Computed values

ordered Hg0.5Zn0.5S (Pmn2_1) was studied in DFT (r2SCAN), where its compression modulus equals 66 GPa.